First-principles data

With DFT-HSE06, we obtain for MgBeMn₂Ga₃AlMo₃O₁₆ (space group P3m1, no. 156) a volume of 10.5 A^3/atom.

Calculations on HfZrPd₂Cu₂In₂ (space group P4̄m2, no. 115) with DFT-r2SCAN yield an interband contribution to ε2 at 0.5 eV of 14, an interband contribution to ε2 at 0.75 eV of 23, an interband contribution to ε2 at 1 eV of 30, an interband contribution to ε2 at 1.25 eV of 29, an interband contribution to ε2 at 1.5 eV of 25 and an interband contribution to ε2 at 2 eV of 13.

With r2SCAN+rVV10, we obtain for Li3Al2H4 (space group R-3m) (no spin) a computed electronic band gap of 0.00 eV.

With DFT-r2SCAN, we obtain for the tungsten disilicide–silicon(001) interface, with Zn segregated at the interface an energy per unit interface area of 1.69 J/m2.

Calculations on HfTi₅Rh₆ (space group Immm, no. 71) with DFT-r2SCAN yield a shear modulus G of 65.2 GPa, an elastic modulus (E) of 176 GPa, a Poisson ratio of 0.35, a theoretical density of 9.48 g/cm3, a bulk modulus of elasticity of 199 GPa and an elastic anisotropy index Aᵁ of 0.33.

Calculations on a neutral O vacancy (on the site with bonds of La 2.73, La 2.73, La 2.73, La 2.73, La 2.73, La 2.73 Å) in La₂O₃ (hexagonal, charge state 0) with RPA+ on HSE06's orbitals (remark: this method missed its lab check) yield an E_f relative to half a free O₂ molecule of 6.63 eV.

Calculations on Sr₃PaV₂O₉ (space group P1, no. 1) with r2SCAN+U yield a ΔHf of -3.21 eV per atom.

Calculations on Sc₂CH₂ (space group P3̄m1, no. 164) with DFT-r2SCAN yield an interband contribution to ε2 at 3 eV of 5.3 and an interband contribution to ε2 at 5 eV of 7.4.